First-principles data

We ran PBEsol+DMFT at 600 K, paramagnetic, with an assumed rate for phonons on monoclinic Ni6CuO12 (space group No. 12) (double counting: following, bands: pbesol, kelvin: 600) and found that its paramagnet's resistivity at 600 K by DMFT is 306 μΩ cm and its paramagnet's Seebeck coefficient at 600 K by DMFT is -60 μV/K.